{"formula": "MnCo2P", "sg": "Fm-3m", "xc": "DFT-r2SCAN", "unit cell volume (Z = 4) [Å³]": 174.1, "volume per atom [Å³]": 10.88}
{"formula": "FeRuO4", "sg": "I41md", "xc": "r2SCAN+U", "unit cell volume [Å³]": 252.5, "number of formula units Z": 4}
{"formula": "Cu2TaNbO6", "sg": "R3", "xc": "DFT-PBE", "unit cell volume (hexagonal axes, 30 atoms) [Å³]": 339.1}
{"formula": "TaNb2Mo3", "sg": "P2/m", "xc": "HSEsol", "unit cell volume [Å³]": 96.93, "number of formula units Z": 1}